First-principles data

Sn₂Ca₃S₇ (P6₃) was studied in r2SCAN+rVV10, where its Ca root mean square displacement (1D RMSD) at 298 K equals 0.114 Å, its Sn root mean square displacement (1D RMSD) at 298 K equals 0.104 Å and its S root mean square displacement (1D RMSD) at 298 K equals 0.112 Å.

Sr3NbAs3O (Pnma) was studied in r2SCAN+rVV10, where its n-type DOS effective mass equals 2.1 m_0, its effective conduction band density of states (300 K) equals 7.6e+19 cm^-3, its CB1–CB2 separation equals 0.00 eV, its hole effective mass equals 1.0 m_0, its hole DOS effective mass equals 1.6 m_0 and its Nv at 300 K equals 5.1e+19 cm^-3.